1. Cu2CdGeTe2Se2 (No. 42): r²SCAN+rVV10 phonon band center 132 cm-1, Debye temperature from the mean phonon frequency 254 K, largest phonon band gap 33 cm-1, zero-point energy 24.6 meV/atom, specific heat at constant volume at 298 K 0.264 kJ/(kg K)
2. KSnAs (No. 186): r²SCAN+rVV10 average vibrational frequency of the potassium atoms 112 cm-1, average vibrational frequency of the tin atoms 110 cm-1, average vibrational frequency of the arsenic atoms 148 cm-1
3. Cu2HgSiSe3S (No. 8): r2SCAN average vibrational frequency of the copper atoms 113 cm-1, average vibrational frequency of the mercury atoms 58 cm-1, average vibrational frequency of the silicon atoms 351 cm-1, average vibrational frequency of the selenium atoms 158 cm-1, average vibrational frequency of the sulfur atoms 265 cm-1
4. RbY3F10 (No. 225): r2SCAN average vibrational frequency of the rubidium atoms 88 cm-1, average vibrational frequency of the yttrium atoms 205 cm-1, average vibrational frequency of the fluorine atoms 281 cm-1
5. Na2BaSi2O6 (P21): r2SCAN average vibrational frequency of the sodium atoms 193 cm-1, average vibrational frequency of the barium atoms 97 cm-1, average vibrational frequency of the silicon atoms 588 cm-1, average vibrational frequency of the oxygen atoms 472 cm-1
6. Li3Al(BO3)2 (P-1): r2SCAN average vibrational frequency of the lithium atoms 423 cm-1, average vibrational frequency of the aluminum atoms 475 cm-1, average vibrational frequency of the boron atoms 900 cm-1, average vibrational frequency of the oxygen atoms 513 cm-1
7. Na2BaMg(PO4)2 (No. 147): r2SCAN average vibrational frequency of the sodium atoms 176 cm-1, average vibrational frequency of the barium atoms 102 cm-1, average vibrational frequency of the magnesium atoms 324 cm-1, average vibrational frequency of the phosphorus atoms 648 cm-1, average vibrational frequency of the oxygen atoms 489 cm-1
8. Na2PdO3 (No. 12): r2SCAN average vibrational frequency of the sodium atoms 237 cm-1, average vibrational frequency of the palladium atoms 252 cm-1, average vibrational frequency of the oxygen atoms 441 cm-1
9. ordered Mg0.8Cd0.2S (No. 119): r2SCAN average vibrational frequency of the magnesium atoms 260 cm-1, average vibrational frequency of the cadmium atoms 99 cm-1, average vibrational frequency of the sulfur atoms 239 cm-1
10. α-FeSO4 (No. 63): r²SCAN+U average vibrational frequency of the iron atoms 191 cm-1, average vibrational frequency of the sulfur atoms 691 cm-1, average vibrational frequency of the oxygen atoms 520 cm-1
11. MnAl2O4 (No. 74): r²SCAN+U average vibrational frequency of the manganese atoms 230 cm-1, average vibrational frequency of the aluminum atoms 411 cm-1, average vibrational frequency of the oxygen atoms 482 cm-1
12. LiLa2FeO6 (No. 148): r²SCAN+U average vibrational frequency of the lithium atoms 396 cm-1, average vibrational frequency of the lanthanum atoms 123 cm-1, average vibrational frequency of the iron atoms 354 cm-1, average vibrational frequency of the oxygen atoms 393 cm-1
13. Ca4As2Se (Fd-3m): r²SCAN+rVV10 average vibrational frequency of the calcium atoms 175 cm-1, average vibrational frequency of the arsenic atoms 140 cm-1, average vibrational frequency of the selenium atoms 105 cm-1
14. Sr5NbN5 (No. 57): r2SCAN average vibrational frequency of the strontium atoms 134 cm-1, average vibrational frequency of the niobium atoms 262 cm-1, average vibrational frequency of the nitrogen atoms 393 cm-1
15. AgIn2SbTe2 (Cmc21): r²SCAN+rVV10 average vibrational frequency of the silver atoms 83 cm-1, average vibrational frequency of the indium atoms 106 cm-1, average vibrational frequency of the antimony atoms 118 cm-1, average vibrational frequency of the tellurium atoms 101 cm-1
16. InHfSbO6 (P-31c): r2SCAN average vibrational frequency of the indium atoms 158 cm-1, average vibrational frequency of the hafnium atoms 153 cm-1, average vibrational frequency of the antimony atoms 241 cm-1, average vibrational frequency of the oxygen atoms 460 cm-1